DFT results

Li3LaSb2 [P-3m1]
functional: HSE06, on r2SCAN's cells
pressure coefficient of the HSE06 band gap: -50.7 meV per GPa
dE_g/d(ln V) (HSE06): 2.19 eV